| compound | symmetry | theory | conventional cell volume [Å³] | number of atoms in the cell |
|---|---|---|---|---|
| Fe6Si2B | P-62m | DFT-r2SCAN | 96.21 | 9 |